Within r2SCAN+rVV10, Eu$_2$NaTe$_3$ (space group C2/c, No. 15) is found to have an E$_f$ of -1.63 eV/atom.
Within r²SCAN, the (013) surface of Si$_{11}$Yb$_8$ (space group Imm2, No. 44) (outermost layer Yb, subsurface Yb and Si) is found to have an E$_{vac}$ − E$_F$ of 3.54 eV.
Within r2SCAN+rVV10, tetragonal Cl$_5$CsPb$_2$ (space group I4/mcm, No. 140) is found to have an energy spacing of the two uppermost valence bands of 0.00 eV.
ScPdAs (space group Pnma) was studied in TASK, where its calculated bandgap equals 0.00 eV.
Within r²SCAN, Rh$_2$Ta$_3$V$_3$ (space group Pmm2, No. 25) is found to have an ε$_1$ at 633 nm of -6.8 and an optical dielectric constant (imaginary part, 633 nm) of 43.
The point defect V$_{Ge}$ in kesterite Ag$_2$GeSe$_4$Zn was studied in HSE06 (remark: further charges may be stable), where its (2+/+) charge transition level above the VBM equals 0.50 eV, its (2+/+) charge transition level below the CBM equals 0.76 eV, its (+/0) charge transition level above the VBM equals 0.56 eV and its (+/0) charge transition level below the CBM equals 0.70 eV.
Ba$_4$O$_3$S (space group P$\bar{4}$3m, No. 215) was studied in AM05, where its polycrystalline shear wave velocity equals 1.201 km s⁻¹ and its Debye temperature from elastic constants equals 132.2 K.
Cr7(PO4)6 (space group P-1) was studied in r2SCAN+U, where its net magnetic moment μ equals 0.00 μB per atom.
CaCs$_2$F$_2$H$_2$ (space group I4/mmm, No. 139) (P = 2 GPa) was studied in r²SCAN, where its calculated minimum direct band gap equals 3.952 eV.
Ir$_4$Sc$_3$Ta (space group I4/mmm, No. 139) was studied in r²SCAN, where its CIELAB lightness L* equals 71, its color coordinate a* equals 6, its b* value equals 5 and its CIELAB chroma C* equals 8.
HfLa$_2$O$_5$ (space group Cmcm, No. 63) (temperature: 600 K) was studied in r²SCAN, where its frequency below which phonons contribute 50% of κ$_L$ in 100 nm grains equals 67 cm⁻¹ and its frequency below which phonons contribute 90% of κ$_L$ in 100 nm grains equals 239 cm⁻¹.
the Ta$_2$B/CdS (0001) interface was studied in r2SCAN with HSE06 band edges (remark: this method failed its lab check), where its electron Schottky barrier equals 0.12 eV and its hole Schottky barrier equals 2.04 eV.